Within DFT (PBEsol), Au incorporated on the Zn sublattice (AuZn) (site 2 of 5) in Zn7NiCa2 (space group C222) (substitution level 1/21) (remark: doubtful) is found to have a substitution energy E_sub of -0.50 eV.